## Ga2SnO4 (Ama2)
r²SCAN results
remark: signs depend on the cell's orientation
SHG tensor component d33: -5.28 pm/V
SHG tensor component d31: -1.84 pm/V
SHG tensor component d32: -0.56 pm/V

## AuAgY₂S₄ (P6̄m2, hexagonal)
r²SCAN results
remark: signs depend on the cell's orientation
SHG tensor component d22: 0.41 pm/V

## Bi6HfO8(PO4)2 (C2)
r²SCAN results
remark: signs depend on the cell's orientation
SHG tensor component d22: -1.57 pm/V
SHG tensor component d23: -0.87 pm/V
SHG tensor component d16: -0.23 pm/V
SHG tensor component d14: 0.02 pm/V

## ZnMgS₂ (P3m1, trigonal)
r²SCAN results
remark: signs depend on the cell's orientation
SHG tensor component d22: -4.69 pm/V
SHG tensor component d33: -2.26 pm/V
SHG tensor component d31: 1.91 pm/V

## H₅O₇InP₂ (P6₃mc, hexagonal)
r²SCAN results
remark: signs depend on the cell's orientation
SHG tensor component d31: 0.34 pm/V
SHG tensor component d33: 0.02 pm/V

## Be₃Zn₄Si₃O₁₂S (P4̄3n, cubic)
r²SCAN results
remark: signs depend on the cell's orientation
SHG tensor component d14: 0.20 pm/V

## La6Al2SiS14 (P3)
r²SCAN results
remark: signs depend on the cell's orientation
SHG tensor component d11: 2.31 pm/V
SHG tensor component d33: -1.34 pm/V
SHG tensor component d31: 1.27 pm/V
SHG tensor component d22: 1.19 pm/V

## SnBeAg₂Se₄ (I4̄, tetragonal)
r²SCAN results
remark: signs depend on the cell's orientation
SHG tensor component d31: 71.7 pm/V
SHG tensor component d14: 70.9 pm/V